DFT results

With r2SCAN meta-GGA, we obtain for Ca5N2SeS (space group #8) a volume of the unit cell (Z = 2) of 382.7 Å³ and a volume per atom of 21.26 Å³.
With optB88-vdW, we obtain for Ti2CoAl3 (space group #166) a volume of the unit cell (hexagonal axes) of 265.7 Å³ and a number of formula units Z of 3.
With MACE-MPA-0 (machine-learned potential), we obtain for Rh2ZnSi (space group #123) a volume of the unit cell (Z = 1) of 53.04 Å³.
With r2SCAN meta-GGA, we obtain for K3Nb3O6(BO3)2 (space group #189) a volume of the unit cell of 263.0 Å³, a number of atoms in the cell of 20 and a volume per atom of 13.15 Å³.
With PET-OMat-S (machine-learned potential), we obtain for YNi3Ga2 (space group #65) a volume of the unit cell (12 atoms) of 178.7 Å³ and a volume per atom of 14.89 Å³.
Calculations on Ba2Ga3Ge (space group P6/mmm) with HSE06 hybrid DFT yield a volume of the unit cell (12 atoms) of 341.8 Å³ and a volume per atom of 28.48 Å³.
Calculations on Sc2NiSi6 (space group Cmmm) with r2SCAN meta-GGA yield a volume of the unit cell (18 atoms) of 279.2 Å³.
With DFT-LDA, we obtain for Zr4S3Se5 (space group #156) a volume of the unit cell of 266.8 Å³ and a number of formula units Z of 1.
Calculations on C4H5NO4S (space group #2) with PET-MAD-S 1.6+D3(BJ) (machine-learned potential) yield a volume of the unit cell (30 atoms) of 297.4 Å³ and a volume per atom of 9.912 Å³.
Calculations on Ta2AuC (space group #194) with r2SCAN meta-GGA yield a volume of the unit cell of 117.8 Å³ and a number of atoms in the cell of 8.
With r2SCAN meta-GGA, we obtain for BiSb (bismuth antimonide) (space group #160) a volume of the unit cell (hexagonal axes, 6 atoms) of 206.2 Å³.
Calculations on Hf2NiAg3 (space group P4mm) with DFT (PBEsol) yield a volume of the unit cell (6 atoms) of 101.3 Å³.
With PET-MAD-S 1.6 (machine-learned potential), we obtain for AlBN2 (space group #8) a volume of the unit cell (16 atoms) of 138.9 Å³.
With revTPSS, we obtain for B2 cesium auride a volume of the unit cell (2 atoms) of 76.04 Å³ and a volume per atom of 38.02 Å³.
Calculations on zincblende gallium antimonide (space group #216) with DFT-LDA yield a volume of the unit cell of 221.3 Å³ and a number of formula units Z of 4.
Calculations on Ge2Si (space group #141) with PET-MAD-S 1.6 (machine-learned potential) yield a volume of the unit cell (Z = 4) of 262.2 Å³.